## MgLaNi2Bi2 (space group P-3m1)
SevenNet-0 (machine-learned potential) results
remark: doubtful: it relaxed to a cell whose proportions differ from the given one's by over 8%
atomic volume: 22.7 Å³ per atom

## InB3As4 (space group P-4m2)
HSE results
remark: doubtful: it includes the strain energy of another functional's geometry
formation energy per atom: 0.06 eV per atom

## orthorhombic Ag$_{3}$Sn
r2SCAN+rVV10 results
degree of current spin polarization (negative when minority-spin dominated): 0.00 %
rms group velocity of electrons at the Fermi energy: 10.94 10⁵ m/s
ħω_p (minimum over directions): 6.09 eV
resistivity–MFP product: 12.9 10⁻¹⁶ Ω m²
resistivity–mean free path product along the most favorable axis: 11.6 10⁻¹⁶ Ω m²
ρ$_{0λ}$ along the worst transport axis: 14.5 10⁻¹⁶ Ω m²

## BaCdPF (space group P4/nmm), for T = 300 K
r²SCAN results
intragrain lattice thermal conductivity along a for a grain size of 100 nm: 3.5 W/m-K
phonon thermal conductivity in the b direction inside one 100 nm grain: 3.5 W/m-K
lattice thermal conductivity along the c axis within a single 100 nm grain: 1.6 W/m-K

## In$_{2}$MoO$_{3}$ (space group P3)
r²SCAN results
formation energy per atom: -1.51 eV per atom

## NaAlSe2 (space group I-42d)
DFT-LDA results
m$_{h}$* (harmonic average over directions): 0.521 m_e
C$_{11}$: 77.19 GPa
C$_{12}$: 29.16 GPa
C$_{13}$: 29.33 GPa
C$_{33}$: 25.82 GPa
C$_{44}$: 17.66 GPa

## Y$_{6}$GeC$_{2}$Se$_{3}$ (space group C2/m)
r²SCAN results
wavelength of the reflectance dip: 450 nm
dip reflectivity R$_{dip}$: 28 %

## wurtzite GeSi (space group P6$_{3}$mc)
HSE results
calculated smallest direct gap: 1.09 eV

## CsFeO$_{2}$ (space group Pbca), temperature: 300
PET-OMat, anharmonic (SCPH), on a structure that the potential relaxed and DFT didn't results
static frequency of the softest supercell mode at room temperature from SCPH with an MLIP: 6 cm^-1
lowest static phonon frequency among unit-cell-doubling modes at room temperature from SCPH using a machine-learning interatomic potential: 6 cm^-1
σ^A (300 K, SCPH, MLIP, incl. zero-point motion): 0.28
vibrational free energy at room temperature from SCPH with a machine-learned potential: -6.1 meV atom⁻¹
σ^A (300 K, SCPH, MLIP, no zero-point motion): 0.28

## H-type La$_{2}$Si$_{2}$O$_{7}$, aluminum replacing silicon (Al$_{Si}$), 2i site at (0.16, 0.19, 0.41), under the growth conditions most favorable for the defect
r2SCAN with HSE06 band edges results
defect formation energy at the valence band maximum (q = +1): 1.31 eV
defect formation energy at the valence band maximum (q = 0): 1.71 eV
defect formation energy at the valence band maximum (q = -1): 3.10 eV

## amorphous C38Si24B20N18 at 3.048 g/cm³
r2SCAN+rVV10 results
remark: a learned potential made the glass; this method failed its lab check; its conductivities tend to be low
Allen-Feldman thermal conductivity at room temperature: 1.58 W/m-K
thermal diffusivity at room temperature: 0.689 mm²/s

## CaLaY2S4 (space group P2/m)
r²SCAN results
ε″ (interband, 3 eV): 0.97
ε″ (interband, 5 eV): 3.5